DFT results

crystal & space group & system & theory & remark & result \\
\hline
orthorhombic Er$_2$ZnGe$_3$ & Fmmm, orthorhombic & - & r²SCAN & 4f moments left out & magnetization M 0.00 μ_B/atom \\
PdTe2 & P-3m1 & -1% uniaxial strain along [11-20] & GGA-PBEsol & - & N(E) within ~0.2 eV of E$_F$ 0.486 states/eV per atom; mean Fermi velocity ⟨v$_F$⟩ 6.690 10⁵ m/s; strain energy per atom 0.592 meV/atom; uniaxial tensile stress (negative in compression) -0.792 GPa \\
tetragonal CuAl$_2$AsS$_2$ & I-4m2, tetragonal & on the lattice of CuAl2AsSe2 & WC & - & computed band-gap energy 0.52 eV \\
rhombohedral KAcSeTe & R3m, rhombohedral & - & PET-OMat-S (machine-learned potential) & - & lowest q = 0 optical phonon frequency ν$_{opt}$ (minus sign if imaginary) 73.84 cm^-1 \\
monoclinic Na$_3$DyI$_6$ & C2, monoclinic & - & r²SCAN+rVV10 & - & formation energy -1.52 eV/atom \\
orthorhombic CaScGe$_2$ & Amm2, orthorhombic & - & r²SCAN & - & magnitude of C$_Q$(Sc) 4.51 MHz; highest pure quadrupole resonance frequency of scandium 0.959 MHz \\
rhombohedral ordered Ba$_{0.25}$Sr$_{0.375}$Ca$_{0.375}$ & R32, rhombohedral & - & r²SCAN & - & NN Sr–Ca separation 3.90 Å; NN Ba–Ca separation 4.24 Å \\
Ba2RhO4 & I4/mmm & - & HSE06 & - & computed band-gap energy 0.00 eV \\
Y6NiIr5 & Cmmm & - & r²SCAN & - & net spin magnetisation including spin-orbit coupling 0.72 μB per formula unit \\
tetragonal RbScF$_2$BrCl & I4/mmm, tetragonal & - & GGA-PBEsol & - & bulk modulus B 43 GPa \\
tetragonal CuAl$_5$Te$_8$ & P-42m, tetragonal & - & perturbation theory (r²SCAN) & - & electronic contribution to the dielectric constant as entered in AMSET 7.7 \\
Sn3As2S6 & P-3 & - & r²SCAN+rVV10 & - & elastic constant C$_{11}$ 50.7 GPa; elastic constant C$_{12}$ 30.8 GPa; elastic constant C$_{13}$ 27.7 GPa; elastic constant C$_{33}$ 61.4 GPa; elastic constant C$_{44}$ 21.9 GPa; elastic constant C$_{14}$ 9.4 GPa \\
rhombohedral Ag$_3$AmS$_3$ & R-3, rhombohedral & - & r²SCAN & - & Am atomic magnetic moment μ(Am) 6.00 Bohr magnetons; S atomic magnetic moment μ(S) -0.09 Bohr magnetons \\
tetragonal Ba$_2$ScPt$_7$As$_3$ & I-4m2, tetragonal & - & r²SCAN & - & wavelength of the reflectance dip 520 nm; R$_{min}$ at the reflectivity dip 41 % \\
cubic Ti$_4$MoNi$_3$ & Im-3m, cubic & - & r²SCAN & - & formation energy -0.31 eV/atom \\
tetragonal K$_2$NiCl$_4$ & I4/mmm, tetragonal & - & r²SCAN+U+rVV10 & - & elastic constant C$_{11}$ 59.7 GPa; elastic constant C$_{12}$ 13.2 GPa; elastic constant C$_{13}$ 17.0 GPa; elastic constant C$_{33}$ 57.6 GPa; elastic constant C$_{44}$ 7.5 GPa; elastic constant C$_{66}$ 17.9 GPa \\